First-principles data

Task: estimate the r²SCAN result for Ag4Ir6O19 (Imm2, No. 44).
Answer: energy above hull 82 meV/atom, cohesive energy 4.30 eV/atom, states at Fermi level 0.52 per eV per atom, unenhanced Sommerfeld coefficient 35.7 mJ/(mol K²), density 7.79 g/cm³ and formation energy with spin-orbit coupling -0.591 eV/atom

Task: estimate the r²SCAN result for ScNb5 (Cmmm).
Answer: energy above hull 107 meV/atom, cohesive energy 5.92 eV/atom, states at Fermi level 1.45 per eV per atom, unenhanced Sommerfeld coefficient 20.46 mJ/(mol K²) and density 7.53 g/cm³

Task: estimate the r²SCAN result for B82-AlZr2.
Answer: isochoric heat capacity (50 K) 18.9 J/(mol K), isochoric heat capacity (100 K) 44.4 J/(mol K), isochoric heat capacity (200 K) 63.9 J/(mol K), isochoric heat capacity (298 K) 69.6 J/(mol K), isochoric heat capacity (600 K) 73.5 J/(mol K) and isochoric heat capacity (1000 K) 74.4 J/(mol K)

Task: estimate the r2SCAN+rVV10 result for C4H14F2N2O10P2U2 (P-1, No. 2).
Answer: isochoric heat capacity (50 K) 90 J/(mol K), isochoric heat capacity (100 K) 198 J/(mol K), isochoric heat capacity (200 K) 324 J/(mol K), isochoric heat capacity (298 K) 414 J/(mol K), isochoric heat capacity (600 K) 605 J/(mol K) and isochoric heat capacity (1000 K) 727 J/(mol K)